{"compound": "orthorhombic LaRuAl4", "space_group": "Pmma", "method": "r2SCAN meta-GGA", "ρλ product along the least favorable axis [×10⁻¹⁶ Ω m²]": 24.4}
{"compound": "tetragonal La4Mo2O11", "space_group": "P42/n", "method": "r2SCAN+U", "bulk modulus divided by modulus of rigidity": 2.26, "longitudinal wave velocity [km/s]": 5.76, "vt [km/s]": 3.04, "Debye velocity [km/s]": 3.40, "Debye temperature (ΘD) [K]": 418, "minimal lattice thermal conductivity (k_min) [W m⁻¹ K⁻¹]": 1.1}
{"compound": "triclinic Au2InAsSe4", "space_group": "P1", "method": "HSE06 hybrid DFT", "calculated smallest direct gap [eV]": 1.52, "calculated band gap with SOC [eV]": 1.24, "calculated lowest direct energy gap with spin–orbit effects [eV]": 1.48}
{"compound": "Mg3ZrPt4", "space_group": "Pmma", "method": "r2SCAN meta-GGA", "calculated energy band gap [eV]": 0.00}
{"compound": "rhombohedral NiPtF2", "space_group": "R-3m", "method": "r2SCAN+U+rVV10", "relative change in magnetic moment per unit volumetric strain, (dM/M)/(dV/V)": 0.11, "B [GPa]": 34.7}
{"compound": "tetragonal Y5Co2Bi", "space_group": "I4/mcm", "method": "r2SCAN meta-GGA", "C11 [GPa]": 85.8, "C12 [GPa]": 38.7, "C13 [GPa]": 46.9, "C33 [GPa]": 68.7, "C44 [GPa]": 36.7, "C66 [GPa]": 25.1}
{"compound": "cubic K2DyNpO6", "space_group": "Fm-3m", "method": "r2SCAN meta-GGA", "energy offset of the second conduction band from the first [eV]": 0.80, "hole effective mass mp* [m_e]": 2.4, "effective hole mass for density of states calculations [m_e]": 23, "hole effective density of states (Nv) at 300 K [per cm³]": 2.8e+21, "energy offset between the first and second valence bands [eV]": 0.00}
{"compound": "cubic Co5AuS8", "space_group": "F-43m", "method": "r2SCAN meta-GGA", "ε′(633 nm)": 10, "imaginary part of the dielectric constant at a wavelength of 633 nm": 15}
{"compound": "AgGa2Sn2", "space_group": "P4/mbm", "method": "r2SCAN meta-GGA", "unscreened plasma frequency [eV]": 7.21, "root-mean-square Fermi velocity [×10⁵ m/s]": 10.4, "ρ0λ product [×10⁻¹⁶ Ω m²]": 10.6, "min. plasma freq. [eV]": 6.63, "max. plasma freq. [eV]": 8.25, "ρ0λ along the best axis [×10⁻¹⁶ Ω m²]": 8.54}
{"compound": "orthorhombic Sr2YInS5", "space_group": "Cmc21", "method": "r2SCAN meta-GGA", "energy offset between the first and second valence bands [eV]": 0.02}
{"compound": "rhombohedral Ti2Al3Co3", "space_group": "R-3m", "method": "EAM (force field)", "volume per atom [A^3/atom]": 14.7}
{"compound": "monoclinic C6H10N4", "space_group": "P21/c", "method": "HSE06 hybrid DFT", "calculated smallest direct gap [eV]": 3.88, "calculated band gap with SOC [eV]": 3.80}